Zr<sub>2</sub>Te in Cmcm, (010)-plane biaxial strain: +1.5%; MACE-MPA-0 (machine-learned potential); cell volume per atom 22 Å³ per atom
Na<sub>4</sub>P<sub>2</sub>O<sub>7</sub> in P2<sub>1</sub>2<sub>1</sub>2<sub>1</sub>; HSE06; theoretical direct band gap 6.42 eV; bandgap calculated with spin–orbit coupling (SOC) 6.34 eV
P2<sub>1</sub>/m ZrTe<sub>3</sub>(001) grown on I-42m Cu<sub>2</sub>CdSnS<sub>4</sub>(001); r2SCAN+rVV10; shortest film–substrate distance 2.78 Å; interfacial dipole shift -0.17 eV
Ba<sub>4</sub>SiAs<sub>4</sub> in P-43n; r2SCAN+rVV10; single-axis rms displacement u<sub>rms</sub> (Ba, 0 K) 0.042 Å; single-axis rms displacement u<sub>rms</sub> (Si, 0 K) 0.050 Å; single-axis rms displacement u<sub>rms</sub> (As, 0 K) 0.046 Å
SnO<sub>2</sub> (tin(IV) oxide) in I4/m; DSH; theoretical E<sub>gap</sub> 5.5 eV [experimental value: SnO2 (P42/mnm): band gap = 3.54 eV]
LaYRh2In4 in Amm2, 1 + 1 superlattice; LDA; theoretical E<sub>gap</sub> 0.0 eV
amorphous Se<sub>40</sub>As<sub>31</sub>Te<sub>29</sub>; r2SCAN with HSE06's shift (remark: a learned potential made the glass); n (λ = 1550 nm) 3.425
L10 PtCo in P4/mmm; r2SCAN; exothermicity of reaction with solid S 0.94 eV per S atom; first-step mass gain due to S uptake 6.3 %
Sr3Al2As4 in C2/c, electrons; r2SCAN+SOC; max. power factor/τ (T = 300 K) 14 ×10¹⁰ W/(m K² s); max. power factor/τ (T = 600 K) 31 ×10¹⁰ W/(m K² s); max. power factor/τ (T = 900 K) 42 ×10¹⁰ W/(m K² s)
NiAg<sub>2</sub>CaF<sub>6</sub> in Pmmn; r2SCAN+U; width of the fully spin-polarized energy window below the VBM 0.14 eV; CBM offset between the two spin channels 0.02 eV
amorphous Al<sub>2</sub>O<sub>3</sub>-In<sub>2</sub>O<sub>3</sub>-SnO<sub>2</sub> (molar ratio 28.9:27.3:43.8); r2SCAN with HSE06's shift (remark: a learned potential made the glass); n (λ = 633 nm) 1.954
MnNi2 in I41/amd; r2SCAN; shear modulus 85 GPa; Young's modulus 219 GPa
InLa<sub>3</sub> in I4/mmm; r2SCAN; EFG tensor eigenvalue V<sub>zz</sub> for In 5.73 ×10²¹ V/m²; In quadrupolar asymmetry parameter η<sub>Q</sub> 0.00; absolute value of eQV_zz/h at the indium nucleus 107 MHz; frequency of the uppermost In NQR line 17.8 MHz
Pt<sub>7</sub>Ca<sub>3</sub>B<sub>2</sub> in R-3m; r2SCAN; theoretical E<sub>gap</sub> 0.0 eV
Ga<sub>2</sub>TeSe<sub>2</sub> in I4<sub>1</sub>md; DD-RSH-CAM with spin-orbit coupling; theoretical E<sub>gap</sub> 2.8 eV
Zn<sub>2</sub>PdHf in F-43m; SevenNet-0 (machine-learned potential); lowest zone-centre optic mode frequency (negative when imaginary) 84.62 cm-1